DFT results

| formula | symmetry | system | theory | classification margin from one-shot GW [eV] | E_inv (G0W0, negative for inverted bands) [eV] |
|---|---|---|---|---|---|
| In4GeSb2Te | #121 | start: HSE06 | G₀W₀@HSE06 with spin-orbit coupling | 0.25 | 0.25 |